1. CeMnSe3 (space group Pnma): DFT-r2SCAN volume of the unit cell 472.6 Å³, number of formula units Z 4
2. YZr2Ni2 (space group I4/mmm): r2SCAN+rVV10 volume of the unit cell (10 atoms) 197.9 Å³
3. Cu2CdGeSTe3 (space group Cm): DFT-HSE06 volume of the unit cell 424.1 Å³, number of atoms in the cell 16
4. Zr3In4 (space group P4/mbm): PET-MAD-S 1.6 (machine-learned potential) volume of the unit cell 330.0 Å³, number of atoms in the cell 14, volume per atom 23.57 Å³
5. LiBaInBi2 (space group I-4m2): PET-OMat-S (machine-learned potential) volume of the unit cell 332.3 Å³, number of atoms in the cell 10
6. Au2SnSb (space group Pmn21): DFT-r2SCAN volume of the unit cell 191.0 Å³, number of formula units Z 2
7. lithium magnesium nitride (space group F-43m): DFT-r2SCAN volume of the unit cell (12 atoms) 121.9 Å³
8. Cu4CrFeSi2Se8 (space group Amm2): DFT-PBEsol volume of the unit cell 661.5 Å³, number of atoms in the cell 32
9. YRu2Ga2C (space group P4/mmm): DFT-r2SCAN volume of the unit cell (6 atoms) 91.41 Å³, volume per atom 15.23 Å³
10. CaSeO4 (space group I41/a): DFT-r2SCAN volume of the unit cell 298.9 Å³, number of formula units Z 4
11. Mg2ZrPt5 (space group I4/mmm): DFT-r2SCAN volume of the unit cell 253.9 Å³, number of formula units Z 2
12. BaCaTi2O6 (space group Pmm2): MACE-MPA-0 (machine-learned potential) (remark: doubtful: it relaxed to a cell whose proportions differ from the given one's by over 8%) volume of the unit cell 131.7 Å³, number of formula units Z 1
13. In2At3 (space group I41/amd): DFT (LDA) volume of the unit cell (20 atoms) 759.9 Å³, volume per atom 38.00 Å³
14. rhombohedral diantimony triselenide (space group R-3m): SevenNet-0+D3(BJ) (machine-learned potential) volume of the unit cell (hexagonal axes) 394.9 Å³, number of atoms in the cell 15
15. tetragonal cerium dicarbide: rev-vdW-DF2 volume of the unit cell 88.56 Å³, number of atoms in the cell 6, volume per atom 14.76 Å³
16. dimagnesium silicate (space group P-3m1): SevenNet-l3i5 (machine-learned potential) volume of the unit cell (Z = 2) 151.2 Å³
17. BiNbCl8 (space group C2/m): PET-OMat-S+D3(BJ) (machine-learned potential) volume of the unit cell 568.4 Å³, number of atoms in the cell 20
18. NaSrYCl6 (space group P-31c): r2SCAN+rVV10 volume of the unit cell 512.1 Å³, number of atoms in the cell 18
19. HgCrF6 (space group R-3): DFT-PBEsol volume of the unit cell (hexagonal axes) 325.1 Å³, number of atoms in the cell 24
20. Al4Te2SeS (space group P3m1): PBE+D3(BJ) volume of the unit cell 212.8 Å³, number of formula units Z 1, volume per atom 26.60 Å³
21. Si4CGe3 (space group Pm): PET-MAD-S 1.6 (machine-learned potential) volume of the unit cell 294.9 Å³, number of formula units Z 2
22. KLiTeCl6 (space group P312): r2SCAN+rVV10 volume of the unit cell 252.5 Å³, number of atoms in the cell 9
23. Lu2S2Te (space group P-3m1): r2SCANh volume of the unit cell (Z = 1) 126.6 Å³
24. K2SbAs3Te2 (space group P-1): r2SCAN+rVV10 volume of the unit cell (16 atoms) 521.3 Å³
25. D022 tantalum trialuminide (space group I4/mmm): PET-OMAD-S (machine-learned potential) volume of the unit cell (8 atoms) 124.6 Å³
26. potassium chromite (space group Cmcm): DFT-HSE06 volume of the unit cell 191.1 Å³, number of formula units Z 4, volume per atom 11.94 Å³
27. La3NiGa10 (space group Pmmm): r2SCAN+rVV10 volume of the unit cell (14 atoms) 281.8 Å³
28. NbSO (space group Pm): HSE06+D3(BJ) volume of the unit cell 95.08 Å³, number of atoms in the cell 6
29. Pb2Si2Se3Te3 (space group Cm): rVV10 volume of the unit cell 585.6 Å³, number of formula units Z 2, volume per atom 29.28 Å³
30. BiZnVO5 (space group P21/c): DFT-r2SCAN volume of the unit cell (32 atoms) 446.4 Å³
31. Pd14InAl (space group P4/mmm): DFT-r2SCAN volume of the unit cell 241.1 Å³, number of formula units Z 1
32. cubic antiperovskite Ba3SnN: r2SCAN+rVV10 volume of the unit cell 166.4 Å³, number of atoms in the cell 5